| crystal | method | remark | Allen-Feldman thermal conductivity (600 K) [W/(m K)] |
|---|---|---|---|
| amorphous hafnium zirconium oxide (Zr/(Hf+Zr) = 0.4) | r2SCAN+rVV10 | a learned potential made the glass; this method failed its lab check; its conductivities tend to be low | 1.06 |